Calculated properties

DFT-PBEsol predicts that ZrVC₂ (P4/mmm) has a unit cell volume of 43.35 Å³ and a number of formula units Z of 1. DFT-PBE predicts that Y4AsO4Cl (C2/m) has a unit cell volume of 365.6 Å³ and a number of atoms in the cell of 20. r²SCAN+rVV10 gives K2S (P-62m) a unit cell volume (Z = 3) of 267.4 Å³. DFT-r2SCAN gives Ni₃InGeSi (P6̄m2) a unit cell volume of 85.50 Å³, a number of atoms in the cell of 6 and a volume per atom of 14.25 Å³.